First-principles data

ThP2O7 (space group Pa-3), (210) surface, ending in half a plane of ThO over O, from the bulk band edges
functional: r²SCAN
valence band maximum below the vacuum level: 7.79 eV

BiInS3(001) slab (space group Pnma, orthorhombic), outermost layer S, subsurface Bi, from the bulk band edges
functional: r²SCAN+rVV10
valence band maximum below the vacuum level: 6.20 eV